DFT results

With r2SCAN+D3(BJ), we obtain for Mo3Ti4 (Cm, #8) (at a pressure of 5 GPa) a N(E) within ~0.2 eV of EF of 1.066 states/eV per atom.
With HSE06, we obtain for CsGeO6I (P312, #149) a formation energy from the elements of -1.10 eV/atom.
With r2SCAN, we obtain for U2Co3IrP4 (P-4m2) a U spin moment magnitude (with SOC) of 1.81 μ_B.
Calculations on CoScBaO6 (P312, #149) with PBEsol yield a net magnetic moment μ of 0.44 μB per atom.
With r2SCAN+rVV10, we obtain for a film of InNbO4(110) (P2/c) on CsF(110) (Fm-3m) an ideal work of separation of 0.69 J m-2, a smallest cross-interface atomic separation of 2.07 Å and an interfacial dipole of 2.32 eV.
Calculations on SnNiCu2 (P4/mmm, #123) with r2SCAN yield an ε2 at 0.5 eV excluding the intraband (Drude) term of 31, an ε2 at 0.75 eV excluding the intraband (Drude) term of 14, an ε2 at 1 eV excluding the intraband (Drude) term of 7.0, an ε2 at 1.25 eV excluding the intraband (Drude) term of 9.2, an ε2 at 1.5 eV excluding the intraband (Drude) term of 14 and an ε2 at 2 eV excluding the intraband (Drude) term of 13.
Calculations on NbAg2F8 (C2/m, #12) with r2SCAN yield a MFA critical temperature Tc of 219 K and a Curie–Weiss temperature of 218 K.
With PBEsol+DMFT, we obtain for MoP (P-6m2) (-2% biaxial strain in the (11-20) plane) a largest local d moment surviving at long times in the paramagnet of 0.021 μ_B, a max. d-shell μ_inst of 1.709 μ_B and a quasiparticle mass enhancement factor m*/mb of 1.089.
Calculations on C54 Al2Ru with HSE06 + spin-orbit coupling yield an intrinsic carrier conc. (T = 300 K) of 2.2e+14 per cm³, an intrinsic carrier conc. (T = 600 K) of 1.8e+17 per cm³ and an intrinsic carrier conc. (T = 900 K) of 2.4e+18 per cm³.
Calculations on PtRhW2 (Cmmm, #65) with r2SCAN yield an electronic density of states at the Fermi level N(EF) of 0.59 per eV per atom.
With r2SCAN, we obtain for BiLi6RbO6 (R-3m, #166) an E above hull of 0.0 meV atom⁻¹, an E_coh per atom of 3.94 eV/atom, a ρ of 4.75 g cm⁻³ and an energy of formation including the spin-orbit interaction of -1.799 eV/atom.
With r2SCAN, we obtain for Au6RhHf2 (C2/m, #12) a volume-normalised absorption cross-section of a small spherical particle in water over 400–700 nm of 12 μm²/μm³ and a volume-normalised absorption cross-section of a small spherical particle in water over 700–1350 nm of 5.1 μm²/μm³.
With MACE-MPA-0 (machine-learned potential), we obtain for the (10-10) surface of Al3PdIr2Zr3 (P-62m, #189) (t_film = 6.2 Å) a specific surface energy of 1.89 J m-2.
With r2SCAN, we obtain for In6Pd (P4/mmm, #123) an ε2 at 3 eV excluding the intraband (Drude) term of 5.0 and an ε2 at 5 eV excluding the intraband (Drude) term of 2.5.
Calculations on MgPd6Te (P4/mmm) with r2SCAN yield a 450 nm reflectance of 58 %, a 550 nm reflectance of 61 %, a 633 nm reflectance of 60 % and a 650 nm reflectance of 60 %.
Calculations on Sn7Ru3 (Im-3m, #229) (at a temperature of 600 K) with r2SCAN yield a third-order force as a percentage of the second-order force for classical thermal displacements of 25, a % of heat-carrying phonon scattering from 4ph processes of 7 and an off-diagonal contribution to lattice thermal conductivity in percent of 15.
With r2SCAN, we obtain for PbMgNa2 (P6_3/mmc, #194) a formation energy from the elements of -0.25 eV/atom.
Calculations on Ti2TaSe6 (C2/m, #12) with r2SCAN+D3(BJ) yield a formation energy from the elements of -1.17 eV/atom.
With r2SCAN with HSE06 band edges, we obtain for N on the O site in InScO3 (R-3, #148) (growth conditions giving the lowest defect formation energy) (remark: further charges may be stable) a formation energy E_f of the defect with charge +3 for a Fermi level at the top of the valence band of -1.44 eV, a formation energy E_f of the defect with charge +1 for a Fermi level at the top of the valence band of 1.85 eV, a formation energy E_f of the defect with charge 0 for a Fermi level at the top of the valence band of 3.13 eV and a formation energy E_f of the defect with charge -1 for a Fermi level at the top of the valence band of 5.45 eV.
With r2SCAN, we obtain for GaV2C (P6_3/mmc, #194) a line resistivity at 8 nm linewidth and 300 K (square cross-section, r2SCAN with any spin-orbit coupling correction) of 26.8 μΩ cm, a Drude momentum relaxation time of electrons at 300 K in r2SCAN, with any spin-orbit coupling correction included of 14.0 fs, a Ziman resistivity ρe-ph at T = 77 K (r²SCAN plus SOC correction, if any) of 1.72 μΩ cm, a Drude plasma frequency from r2SCAN, SOC-corrected where applicable of 4.00 eV, a phonon-limited temperature coefficient of resistivity α (300 K) of 0.437 % per K and a resistivity along the most resistive direction divided by that along the least resistive (r²SCAN, any spin-orbit correction included) of 2.46.
Calculations on the (110) surface of KInSe2 (I4/mcm) with r2SCAN (remark: may be polar) yield a specific surface energy of 0.88 J m-2.
Calculations on N on O's site in BaMgTe2O7 (Ama2) (site 4b at 0.25 0.49 0.96) with r2SCAN with HSE06 band edges yield a 300 K emission peak width (FWHM) for capture of a VBM hole by the -1 charge state of 0.67 eV.
Calculations on CrSb(PO4)2 (P21/m) with r2SCAN+U yield a C44 of 46.2 GPa, a C55 of 26.2 GPa, a C66 of 39.1 GPa, a C15 of -16.2 GPa, a C25 of 16.1 GPa and a C35 of -18.3 GPa.
Calculations on Ti5O9 (P1) with r2SCAN+U yield a C44 of 81.0 GPa, a C55 of 80.9 GPa, a C66 of 99.4 GPa, a C14 of 7.4 GPa, a C15 of 9.9 GPa and a C16 of -35.4 GPa.
With HSE06, we obtain for the (100) surface of PtRuW2 (I4/mmm, #139) (t_film = 5.8 Å) a N(E) within ~0.2 eV of EF of 0.700 states/eV per atom.
Calculations on AgMn2Ti3 (P4/mmm, #123) with r2SCAN yield a V/N of 14.5 A^3/atom.
With r2SCAN, we obtain for Zn4Ca3P2 (P-62m, #189) a real part of the dielectric constant at a wavelength of 633 nm of 11 and an imaginary part of the dielectric function at 633 nm of 15.
With r2SCAN+rVV10 shifted to the HSE06 gap, we obtain for BiBaNa (P-62m, #189) a n(0) of 3.16, a high-frequency dielectric constant of 9.99, an optical constant n at 589 nm of 4.01, a birefringence in the long-wavelength limit of 0.028, a birefringence at 589 nm of 0.635 and a direct absorption onset at α = 1 μm⁻¹ of 1.14 eV.
Calculations on Y2Ca3Sb3O14 (C2/m, #12) with r2SCAN yield a Ca 3d PDOS at EF (states/eV/Ca atom) of 0.020, an Y 4d PDOS at EF (states/eV/Y atom) of 0.023, a Sb 5s PDOS at EF (states/eV/Sb atom) of 0.001, a Sb 5p PDOS at EF (states/eV/Sb atom) of 0.003 and an O 2p PDOS at EF (states/eV/O atom) of 0.33.
Calculations on ErSmRb2S4 (P2/m, #10) with r2SCAN+rVV10 shifted to the HSE06 gap (remark: 4f levels left out) yield a direct absorption onset at α = 1 μm⁻¹ of 3.70 eV, a calculated blueshift of the absorption onset from the bandgap of 0.54 eV, a direct absorption onset at α = 10 μm⁻¹ of 3.84 eV, an α at 589 nm (direct transitions only) of 0.00 per μm and an ideal solar cell efficiency for a 0.5 μm thick absorber with direct absorption only of 0.7 %.
Calculations on Ga2Te3 (gallium(III) telluride) (I4_1md, #109) ((001)-plane biaxial strain: +1.5%) with LDA yield a V/N of 33.7 A^3/atom.
With r2SCAN, we obtain for Pt5PdP (P4/mmm, #123) an ε2 at 0.5 eV excluding the intraband (Drude) term of 104, an ε2 at 0.75 eV excluding the intraband (Drude) term of 52, an ε2 at 1 eV excluding the intraband (Drude) term of 36, an ε2 at 1.25 eV excluding the intraband (Drude) term of 32, an ε2 at 1.5 eV excluding the intraband (Drude) term of 26 and an ε2 at 2 eV excluding the intraband (Drude) term of 19.